Simulation summary

At the r2SCAN meta-GGA level, CuLaS3Sn (P2_1/m) shows a volume per atom of 25 Å^3/atom.
According to r2SCAN meta-GGA, Sc6ZnGa3 (P21/m) has a NN Sc–Ga separation of 2.73 angstrom, a NN Sc–Zn separation of 2.73 angstrom and a first-neighbor distance r(Sc–Sc) of 2.96 angstrom.
According to r2SCAN meta-GGA, AuIn4Pd15 (P4/mmm) has a formation enthalpy of -0.4 eV/atom.
According to r2SCAN meta-GGA, ordered PdGa0.25Al0.75 (R-3m) has an ε2^inter(0.5 eV) of 5.6, an ε2^inter(0.75 eV) of 2.0, an ε2^inter(1 eV) of 0.99, an ε2^inter(1.25 eV) of 0.60, an ε2^inter(1.5 eV) of 0.48 and an ε2^inter(2 eV) of 1.1.
At the r2SCAN+rVV10 level, Cl4Rb2S (I4/mmm) shows an electron effective mass for density of states calculations of 4.1 m_0, an effective density of states in the conduction band at room temperature of 2.1e+20 cm^-3, a ΔE to next CB of 0.62 eV, a hole effective mass mh* of 14 m_0, a hole density-of-states effective mass of 16 m_0 and a hole effective density of states (Nv) at room temperature of 1.6e+21 cm^-3.
According to r2SCAN meta-GGA, Co3Pt2Rh2 (C2/m) has a formation enthalpy of -0.1 eV/atom.
At the r2SCAN meta-GGA level, LiPuS2 (R-3m) shows an electron effective mass in the ab plane of 8.6 m_0.
At the HSE06+SOC level, electrons in MoAl5 (P6322) shows a Seebeck coefficient at 600 K and a carrier concentration of 1e+21 cm⁻³ of 4 μV/K.